DFT-HSE06 gives SrHfO3 in Cmcm (-1% uniaxial strain along [100]) a distance from oxygen to the furthest atom in its first coordination sphere of 2.071 angstrom and a strain averaged over the two transverse directions of 0.197 %.
DFT-HSE06 predicts that AlB2-type CrB2 has a unit cell dimension a of 2.982 angstrom and a c of 3.089 angstrom. When it is measured, a = 2.969 Å (hexagonal).
r2SCAN+rVV10 gives TeSe2 in P1 an effective mass of electrons of 0.47 m_0.
r2SCAN+rVV10 predicts that monoclinic PuGdCl6 in C2, monoclinic has a me* (DOS) of 18 m_0, an effective density of states for electrons at T = 300 K of 2e+21 cm⁻³, an energy separation to the next conduction band of the same spin of 0.04 eV, an energy separation to the opposite-spin conduction band minimum of 1.47 eV, a hole density-of-states effective mass of 21 m_0 and a valence band effective density of states Nv at 300 K of 2.4e+21 cm⁻³.
r2SCAN with spin–orbit coupling gives electrons in WO3 in Im-3 (remark: The undoped crystal's own electrons and holes change the coefficient by 10 μV/K or more up to 10¹⁸ per cm³ at 900 K, and the second set's often at heavier doping and lower temperature too. Those values hang on the gap, and on giving electrons and holes the same relaxation time. r2SCAN usually makes a gap too narrow. HSE06 gives these bands a gap of 1.89 eV) a thermoelectric power at 900 K and a carrier density of 1e+18 cm⁻³ of -607 μV K⁻¹, a thermoelectric power at 900 K and a carrier density of 1e+19 cm⁻³ of -458 μV K⁻¹, a thermoelectric power at 900 K and a carrier density of 1e+20 cm⁻³ of -273 μV K⁻¹ and a thermoelectric power at 900 K and a carrier density of 1e+21 cm⁻³ of -110 μV K⁻¹.
DFT (LDA) gives low quartz (SiO2) (uniaxial [0001] strain of +1%) a theoretical band-gap energy of 5.84 eV. As measured, unstrained SiO2 (quartz, P3121) has a band gap of 9.0 eV (approximate).
DFT-r2SCAN gives the (001) surface of triclinic H2InPO5 in P-1, triclinic (film 13.0 angstroms in thickness) a conduction band minimum below the vacuum level of 3.58 eV.
DFT-r2SCAN predicts that the (01-12) surface of rhombohedral Al7Ag2Y3 in R-3m, rhombohedral (top layer AgAl2, then Y) has a specific surface energy of 1.30 J m⁻².
r2SCAN+rVV10 predicts that P-6m2 WN(0001) on P63mc CdS(0001)A has a minimum interfacial distance of 2.20 angstrom and an interfacial dipole energy of 1.21 eV.
r2SCAN+rVV10 with HSE06 band edges predicts that the point defect Sb_Ga in rhombohedral ordered Ga0.5Al0.5Sb in R3m, rhombohedral (in the growth limit that most favours this defect) (remark: further charges may be stable) has an E_f(q = +2, EF = E_VBM) of 0.60 eV, an E_f(q = +1, EF = E_VBM) of 1.01 eV and an E_f(q = 0, EF = E_VBM) of 1.76 eV.
r2SCAN+rVV10 predicts that orthorhombic SnCO3 in Pnma, orthorhombic (remark: has imaginary modes) has a most imaginary phonon frequency of -19 cm^-1, a highest phonon frequency ω_max of 1609 cm^-1 and a highest LO phonon frequency at Γ of 1609 cm^-1.
PET-OMat-S (machine-learned potential) gives rhombohedral Sb4Te3 in R-3m, rhombohedral an enthalpy of formation of -0.08 eV per atom.
DFT-r2SCAN predicts that the (0001) surface of rhombohedral SnPdF6 in R-3, rhombohedral has a specific surface energy of 0.61 J m⁻².
DFT-r2SCAN gives SrMnOS in Cmc21 an E_hull of 4 meV atom⁻¹, an atomisation energy per atom of 4.89 eV per atom and a crystal density of 3.93 g/cc.
the filling of voids (r2SCAN) predicts that Cu2RhIrRe2S8 in I-42m (element: H) has a hydrogen uptake in atoms per formula unit of 1.
DFT-r2SCAN predicts that hexagonal Ga5Y3Si in P-62m, hexagonal (spin-orbit: if heavy) has a r2SCAN electron-phonon resistivity at 300 K in the lowest-resistivity direction, including any SOC correction of 27.21 micro-ohm cm, a ρ_max/ρ_min over directions (r2SCAN, SOC-corrected where applicable) of 2.00, a Ziman resistivity ρe-ph at T = 77 K of 6.43 micro-ohm cm, a d ln ρe-ph/dT at T = 300 K (r2SCAN, SOC-corrected where applicable) of 0.350 % per K, a τ_Drude (300 K, r2SCAN, SOC-corrected where applicable) of 7.9 fs and a plasma frequency (r2SCAN, with any SOC correction) of 4.34 eV.